Calculated properties

| formula | space group | case | functional | result |
|---|---|---|---|---|
| NbCu3Se2S2 | Cmm2 | - | r²SCAN+SOC | intrinsic electrical conductivity divided by the relaxation time at 900 K 0.00052 ×10¹⁸ per Ω m s |
| mercuric sulfide | C2/c | temperature: 900, bands: hse06, carriers: electrons, doping: 19 | strained cells' stresses (r²SCAN+rVV10) | P-wave modulus (AMSET input) 44 GPa |
| calcium magnesium sulfide (CaMg2S3) | Immm | - | r2SCAN | lowest zone-centre optic mode frequency (negative when imaginary) 132.3 cm⁻¹; lattice thermal conductivity (κ_xx + κ_yy + κ_zz)/3 at room temperature 4.752 W/(m·K); directionally averaged lattice thermal conductivity at room temperature without isotope scattering 4.824 W/(m·K) |
| TiSTe | P-6m2 | - | r²SCAN+D3(BJ) | volume 22.9 A^3/atom |